DFT results

Task: estimate the DFT (r2SCAN) result for Na3NbS4 (P-43m).
Answer: cell volume V 327.2 Å³ and number of atoms in the cell 8

Task: estimate the BEEF-vdW result for Pd<sub>2</sub>Au<sub>2</sub>AgCu<sub>2</sub> (No. 12).
Answer: unit-cell volume (14 atoms) 224.1 Å³

Q: What does DFT (PBEsol) give for Sr<sub>2</sub>Cu<sub>2</sub>BiSb (No. 115)?
A: The unit-cell volume (Z = 2) is 306.8 Å³.

Task: estimate the DFT (PBEsol) result for Sc<sub>3</sub>GaN<sub>4</sub> (No. 187).
Answer: conventional cell volume 101.4 Å³, number of formula units Z 1 and volume per atom 12.67 Å³

Task: estimate the hybrid DFT (HSE06) result for CaZn (No. 221).
Answer: unit-cell volume (Z = 1) 50.87 Å³ and volume per atom 25.44 Å³

Q: What does DFT (r2SCAN) give for Ga<sub>5</sub>N<sub>2</sub>As<sub>3</sub> (No. 5)?
A: The unit cell volume is 350.8 Å³ and the number of formula units Z is 2.

Task: estimate the DFT (PBEsol) result for Ta<sub>4</sub>VCo<sub>5</sub> (No. 123).
Answer: cell volume V (Z = 1) 132.0 Å³ and volume per atom 13.20 Å³

Task: estimate the DFT (LDA) result for Ge<sub>4</sub>SeTe<sub>3</sub> (No. 12).
Answer: volume of the conventional unit cell (16 atoms) 389.4 Å³

Q: What does r2SCAN+rVV10 give for Ni<sub>2</sub>N<sub>3</sub>O<sub>3</sub>F<sub>7</sub> (No. 8)?
A: The volume of the unit cell is 333.6 Å³, the number of atoms in the cell is 30 and the volume per atom is 11.12 Å³.

Q: What does DFT (r2SCAN) give for Sc<sub>5</sub>IrCu<sub>4</sub> (No. 123)?
A: The cell volume V is 168.7 Å³ and the number of atoms in the cell is 10.

Q: What does DFT (PBEsol) give for Sn<sub>2</sub>Si<sub>3</sub>Ge<sub>5</sub> (No. 44)?
A: The cell volume is 479.0 Å³, the number of formula units Z is 2 and the volume per atom is 23.95 Å³.

Task: estimate the DFT (LDA) result for Y2InSbTe6 (Cm).
Answer: unit cell volume 637.7 Å³ and number of formula units Z 2

Task: estimate the DFT (PBEsol) result for SnC<sub>2</sub>Si<sub>2</sub> (No. 8).
Answer: volume of the unit cell (20 atoms) 283.1 Å³ and volume per atom 14.15 Å³

Task: estimate the DFT (PBEsol) result for RuPtCuAl (No. 216).
Answer: conventional cell volume (Z = 4) 210.8 Å³

Task: estimate the PW91 result for TaMo3 (Pm-3n).
Answer: cell volume V (8 atoms) 133.8 Å³

Task: estimate the DFT (r2SCAN) result for TaRh<sub>6</sub>Zn<sub>5</sub> (No. 65).
Answer: unit cell volume 328.6 Å³ and number of atoms in the cell 24

Q: What does DFT (r2SCAN) give for PbSi<sub>7</sub>C<sub>8</sub> (No. 6)?
A: The unit cell volume (Z = 1) is 178.9 Å³.

Task: estimate the hybrid DFT (HSE06) result for Pd3Cu3Sn2 (Pmmm).
Answer: unit-cell volume 121.6 Å³, number of formula units Z 1 and volume per atom 15.20 Å³

Task: estimate the PET-OMat-S (machine-learned potential) result for Cs<sub>2</sub>RbNbOF<sub>5</sub> (No. 107).
Answer: cell volume V 441.2 Å³, number of formula units Z 2 and volume per atom 22.06 Å³

Task: estimate the PET-OMAD-S (machine-learned potential) result for CsKAgSbCl<sub>6</sub> (No. 216).
Answer: unit cell volume 1168 Å³ and number of atoms in the cell 40

Q: What does MACE-MPA-0 (machine-learned potential) give for Sr<sub>5</sub>Sb<sub>3</sub>O<sub>12</sub> (No. 2)?
A: The conventional cell volume (Z = 1) is 295.6 Å³.

Task: estimate the DFT (r2SCAN) result for Ag<sub>2</sub>SiO<sub>3</sub> (silver metasilicate) (No. 14).
Answer: unit cell volume (48 atoms) 644.6 Å³ and volume per atom 13.43 Å³

Task: estimate the DFT (r2SCAN) result for Ba<sub>6</sub>Sr<sub>8</sub>Ni (No. 148).
Answer: volume of the conventional unit cell (hexagonal axes) 2543 Å³, number of formula units Z 3 and volume per atom 56.52 Å³

Q: What does DFT (PBE) give for Mg<sub>2</sub>Hg<sub>4</sub>S<sub>5</sub>Se (No. 156)?
A: The unit-cell volume (Z = 1) is 315.6 Å³.

Task: estimate the DFT (r2SCAN) result for Ba<sub>2</sub>PbB<sub>6</sub>O<sub>12</sub> (No. 167).
Answer: unit-cell volume (hexagonal axes) 1688 Å³ and number of formula units Z 6

Task: estimate the DFT (r2SCAN) result for KIrSeS (No. 164).
Answer: volume of the unit cell (8 atoms) 173.9 Å³ and volume per atom 21.74 Å³

Q: What does r2SCANh give for Cs<sub>2</sub>HfS<sub>3</sub> (No. 63)?
A: The volume of the unit cell is 807.6 Å³, the number of atoms in the cell is 24 and the volume per atom is 33.65 Å³.

Task: estimate the hybrid DFT (HSE06) result for AgBTe<sub>2</sub> (No. 12).
Answer: volume of the unit cell 401.4 Å³ and number of formula units Z 4

Q: What does LAK give for zinc-blende ZnSe (F-43m)?
A: The volume of the unit cell is 190.2 Å³ and the number of formula units Z is 4.

Task: estimate the SevenNet-0 (machine-learned potential) result for Ca3ZnO4 (Pm-3m).
Answer: unit cell volume (8 atoms) 105.1 Å³

Q: What does r2SCAN+U give for TlCuO (No. 19)?
A: The cell volume (Z = 4) is 240.2 Å³.

Q: What does SCAN give for MgLi2SiSe4 (I-42m)?
A: The cell volume V is 373.7 Å³ and the number of atoms in the cell is 16.